{"formula": "GaS", "sg": "Cmcm", "xc": "rev-vdW-DF2", "unit cell volume [Å³]": 348.9, "number of atoms in the cell": 16}
{"formula": "In6Cu7", "sg": "R-3m, no. 166", "xc": "r2SCAN", "volume of the unit cell (hexagonal axes) [Å³]": 643.6, "number of atoms in the cell": 39, "volume per atom [Å³]": 16.50}
{"formula": "Nb2MgC", "sg": "R3m, no. 160", "xc": "HISS", "unit cell volume (hexagonal axes, 12 atoms) [Å³]": 188.3}
{"formula": "IrBa2Si5", "sg": "Amm2, no. 38", "xc": "PBE", "cell volume V (16 atoms) [Å³]": 346.9}